DFT results

Q: What does r2SCAN+rVV10 give for Y8AsP3Te4 (space group R-3m)?
A: The 4d-projected electron count per Y site in the occupied bands is 2.1, the 4s-projected electron count per As site in the occupied bands is 1.5, the mean energy of the filled arsenic 4s states measured from the Fermi level is -11.38 eV, the 4p-projected electron count per As site in the occupied bands is 3.9, the mean energy of the filled arsenic 4p states measured from the Fermi level is -3.25 eV and the 3p-projected electron count per P site in the occupied bands is 4.0.

Task: estimate the r2SCAN result for Cs2RbF3 (space group I4/mmm).
Answer: F_vib(50 K) 19 meV atom⁻¹, F_vib(100 K) 12 meV atom⁻¹, F_vib(200 K) -18 meV atom⁻¹, F_vib(298 K) -58 meV atom⁻¹, F_vib(600 K) -228 meV atom⁻¹ and F_vib(1000 K) -512 meV atom⁻¹

Q: What does a dielectric-dependent hybrid with spin–orbit coupling give for KTa0.75Nb0.25O3/Ba0.5Pb0.5Hf0.75Ti0.25O3 on PrScO3(001) (remark: this method failed a lab check: barrier for electrons)?
A: The CBO (Ba0.5Pb0.5Hf0.75Ti0.25O3 relative to KTa0.75Nb0.25O3) is 0.901 eV.

Task: estimate the r2SCAN+rVV10 with HSE06 band edges result for Br replacing Te in Ba2Ge2Te5 (space group Pna21) (site 4a at 0.08 0.7 0.55).
Answer: number of unpaired electrons (q = +1) 0.00, number of unpaired electrons (q = 0) 1 and number of unpaired electrons (q = -1) 0.00

Task: estimate the HSE06 result for Zr replacing Lu in LuBiO3 (space group Pnma).
Answer: (+1/-1) thermodynamic transition level above the valence band edge 2.77 eV and (+1/-1) thermodynamic transition level below the conduction band edge 1.19 eV

Task: estimate the r2SCAN result for a neutral Sr monovacancy (site 2 of 3) in Sr3CaAg4 (space group P4/mmm) (32-atom cell, from the pure elements).
Answer: formation energy E_f 1.48 eV

Task: estimate the r2SCAN+U and HSE06 result for Mg4NiO5 (space group C2/m).
Answer: high-frequency dielectric constant 3.29, lattice contribution to the permittivity ε_latt 6.64, refractive index n 1.81, Δn 0.009, below-bandgap Fresnel reflectance 0.084 and electronic polarizability 9.57 Å³ per formula unit

Task: estimate the r2SCAN+rVV10 result for Ba2AgP (space group R-3m).
Answer: root-mean-square displacement of Ba along one axis at 298 K 0.129 Å, root-mean-square displacement of Ag along one axis at 298 K 0.192 Å and root-mean-square displacement of P along one axis at 298 K 0.132 Å

Q: What does SevenNet-l3i5 (machine-learned potential) give for NiAgCu4 (space group P-3m1)?
A: The volume per atom is 12.9 A^3/atom.

Q: What does PBEsol give for LaRh2PtB (space group P4/mmm)?
A: The lowest zone-center optical phonon frequency (negative if imaginary) is 65.86 cm⁻¹.

Q: What does r2SCAN give for HfTiGa4 (space group I-4m2)?
A: The mass per unit volume is 8.58 g/cm3, the formation energy with respect to competing phases is 6 meV atom⁻¹, the E_coh is 4.22 eV per atom and the density of states at the Fermi level is 0.29 per eV per atom.

Task: estimate the r2SCAN result for Hf2ZrN (space group Cmmm) (+2.4% uniaxial strain along [010], other dimensions held).
Answer: lowest zone-center optical phonon frequency (negative if imaginary) 105.2 cm⁻¹

Task: estimate the r2SCAN with HSE06 band edges result for N replacing O in γ-Y2Si2O7 (site 2a at 0 0 0).
Answer: FWHM at 300 K of the luminescence from electron capture by a centre of charge 0 0.81 eV

Q: What does r2SCAN give for ScTiB4 (space group P6/mmm)?
A: The small-sphere absorption in water over the 400–700 nm range is 13 μm²/μm³ and the small-sphere absorption in water over the 700–1350 nm range is 9.1 μm²/μm³.

Q: What does HSE06 give for electrons as charge carriers in Ho3AlC (space group Pm-3m)?
A: The maximum power factor per unit relaxation time (PF/τ) at 300 K is 3.9 ×10¹⁰ W/(m K² s), the maximum power factor per unit relaxation time (PF/τ) at 600 K is 12 ×10¹⁰ W/(m K² s) and the maximum power factor per unit relaxation time (PF/τ) at 900 K is 22 ×10¹⁰ W/(m K² s).

Q: What does r2SCAN give for BiGaO3 (space group Pc)?
A: The hydrostatic piezoelectric coefficient dh is 24.9 pC/N, the highest piezoelectric charge constant in shear is 106.0 pC/N and the highest piezoelectric coupling k² for thickness-shear vibration is 33.4 %.